DFT results

α-quartz BeF2 [P3121] by PET-OMAD-S (machine-learned potential) -> Hill-averaged shear modulus GH 22.06 GPa, Young's modulus E in the Hill approximation 47.80 GPa, elastic stiffness coefficient c11 44.35 GPa, elastic stiffness coefficient c12 5.69 GPa, elastic stiffness coefficient c13 4.99 GPa, elastic stiffness coefficient c33 52.46 GPa
ordered SnCdS0.5Se1.5 [Pm], substitutional Ga on the Cd site (next to 6 Se), 25% Ga by LDA -> average DOS within approximately ±0.4 eV of the Fermi level 0.194 states/eV per atom
YBiTe8 [P4mm] by r2SCAN, from the optical spectrum -> plasma frequency of the conduction electrons 6.70 eV
orthorhombic antiperovskite Ca3NAs by GGA-PBEsol -> CBM effective mass 0.32 m_e
La3ScO6 [R-3] by HSE06 -> net spin moment 0.00 μ_B/atom
Ta2NbN3 [P-62m] by LDA (VWN) -> average DOS within approximately ±0.2 eV of the Fermi level 0.128 states/eV per atom
RaSr2Bi2 [C2/c] by r2SCAN+rVV10 -> volume per atom 48.7 Å3/atom
RuIrAgTi [P3m1] by r²SCAN (remark: without LO-TO splitting) -> ω_max(Γ) 219 1/cm
MoSeTe [R3m] by rVV10 -> theoretical E_gap 0.49 eV
AlAs, -1.6% biaxial strain in the (110) plane by WC -> hole effective mass (harmonic mean over directions) 0.238 m_e
Pt3Cd2Zn [P4/mmm] by r²SCAN -> heat of formation -0.48 eV atom⁻¹
RbLaO2 [R-3m] by G0W0 from r2SCAN, before the exciton -> theoretical G0W0 band gap without excitonic effects 5.43 eV
LaBiO2Se [Cmcm] by r2SCAN+rVV10 -> net spin moment 0.00 μ_B/atom
Zr2HF [P-4m2] by GGA-PBE -> volume per atom 14.6 Å3/atom
Mg2NiFeO4 [Cc] by PBE+U -> highest magnetic moment on any atom 3.39 μB, μ_0M_s 0.30 T, E(lowest non-FM order) − E(FM) -42 meV per magnetic atom
MnOsF7 [P3m1] by r2SCAN+U -> highest magnetic moment on any atom 4.19 μB, μ_0M_s 0.16 T, E(lowest non-FM order) − E(FM) -41 meV per magnetic atom